| crystal | symmetry | method | result |
|---|---|---|---|
| orthorhombic RbYMgTe3 | #63 | r²SCAN+rVV10 | band centre from the valence band top (filled shells, Te 5p) -1.64 eV |
| Na3Ba2EuBiSb2 | Amm2 | r²SCAN+rVV10 | band centre from the valence band top (filled shells, Sb 5p) -1.90 eV |